r²SCAN+rVV10 gives C<sub>7</sub>H<sub>6</sub>N<sub>2</sub>O<sub>5</sub> [Cc, no. 9] a unit cell volume (80 atoms) of 760.8 Å³ and a volume per atom of 9.510 Å³.
HISS predicts that Li2HfZn3 [P4/mmm] has a unit cell volume (Z = 1) of 95.45 Å³ and a volume per atom of 15.91 Å³.